At the r2SCAN+rVV10 with HSE06 band edges level, Ba2BiSbO6(10-14) [R-3]/InGaSb2(112) [P-4m2] [zincblende (110)] shows a band offset VBM(Ba2BiSbO6) − VBM(InGaSb2) of -1.57 eV and a band offset CBM(Ba2BiSbO6) − CBM(InGaSb2) of 1.02 eV.
At the r2SCAN+U+rVV10 level, CsTi2Cl7 (space group P2_1/m, #11) (T/K = 600) shows a median group velocity vg of the heat carriers in the direction of maximum thermal conductivity of 1.3 km s⁻¹ and a κ-weighted median phonon lifetime for transport along the most conductive direction of 1.1 ps.
According to r2SCAN, YSc3Hf (space group P-1, #2) has a mean Bader effective charge QB of Y of 0.73 e, a mean Bader effective charge QB of Sc of 0.75 e and a mean Bader effective charge QB of Hf of -2.85 e.
At the r2SCAN+rVV10 with HSE06 band edges level, a Fe atom occupying a Sn lattice site in Sn2TeSe6 (space group C2/m, #12) (optimal growth conditions for forming the defect) (remark: further charges may be stable) shows an E_f(q = +1, EF = E_VBM) of 0.85 eV, an E_f(q = 0, EF = E_VBM) of 0.69 eV, an E_f(q = -1, EF = E_VBM) of 0.99 eV and an E_f(q = -2, EF = E_VBM) of 1.69 eV.